## RaBiO2Br (Cmcm)
r²SCAN+rVV10 results
volume of the conventional unit cell: 479.6 Å³
number of formula units Z: 4
volume per atom: 23.98 Å³

## Ba8Nb7O24 (P-3m1)
r2SCAN meta-GGA results
conventional cell volume (Z = 1): 551.9 Å³

## PtZnSn (F-43m)
DFT-LDA results
unit cell volume: 225.5 Å³
number of formula units Z: 4

## CaBe2Ge2 (P4/nmm)
DFT (PBEsol) results
cell volume (Z = 2): 156.6 Å³
volume per atom: 15.66 Å³

## LuTiSbO6 (P312)
r2SCAN meta-GGA results
unit cell volume (9 atoms): 109.3 Å³

## Pd2GeSe6 (C2/m)
rev-vdW-DF2 results
unit cell volume (Z = 2): 369.0 Å³

## Sc3Zr (P-6m2)
PET-OMAD-S (machine-learned potential) results
volume of the conventional unit cell (Z = 1): 92.80 Å³
volume per atom: 23.20 Å³

## GePb7C7Sn (P3m1)
MACE-MPA-0 (machine-learned potential) results
conventional cell volume (16 atoms): 319.8 Å³

## NaVN2 (P4/nmm)
r²SCAN+rVV10 results
unit-cell volume: 100.2 Å³
number of formula units Z: 2

## TiW4 (I4/mmm)
DFT (PBE) results
unit cell volume: 160.6 Å³
number of formula units Z: 2

## gallium(III) antimonide-I
PBE+D4 results
unit-cell volume (Z = 4): 231.6 Å³

## CsSrDyBr6 (P-31c)
r²SCAN+rVV10 results
volume of the unit cell: 745.2 Å³
number of formula units Z: 2

## RbAgNiO2 (Cccm)
PBE+U results
cell volume V (40 atoms): 669.6 Å³
volume per atom: 16.74 Å³

## Hf2Zr2C3N (R-3m)
r2SCAN meta-GGA results
unit-cell volume (hexagonal axes, Z = 3): 301.4 Å³

## PtTeSe (R3m)
r²SCAN+rVV10 results
unit cell volume (hexagonal axes): 223.0 Å³
number of formula units Z: 3

## BaMgLaBiO5 (Imm2)
MACE-MPA-0 (machine-learned potential) results
unit cell volume: 282.6 Å³
number of formula units Z: 2

## BiAl(BO3)2 (R-3)
HSEsol results
unit-cell volume (hexagonal axes, Z = 3): 298.8 Å³
volume per atom: 9.960 Å³

## orthorhombic CuGeO3 (Pmma)
MACE-MPA-0+D3(BJ) (machine-learned potential) results
remark: not the ground state
cell volume V (Z = 2): 120.2 Å³

## Ti4PdCu (P2/m)
r2SCAN meta-GGA results
unit cell volume: 94.20 Å³
number of formula units Z: 1

## Sc2MgNbC (P4/mmm)
r2SCAN meta-GGA results
conventional cell volume (Z = 1): 90.70 Å³
volume per atom: 18.14 Å³

## Eu3PbN (Pm-3m)
r²SCAN+rVV10 results
cell volume V: 126.2 Å³
number of formula units Z: 1
volume per atom: 25.23 Å³

## Ta3V7Si6 (P-62m)
DFT (PBE) results
cell volume (16 atoms): 225.3 Å³
volume per atom: 14.08 Å³

## AgAl (R-3m)
DFT (PBE) results
conventional cell volume (hexagonal axes, Z = 3): 101.8 Å³

## Ga6N2P2SbAs (P1)
PET-MAD-S 1.6 (machine-learned potential) results
cell volume V: 220.1 Å³
number of atoms in the cell: 12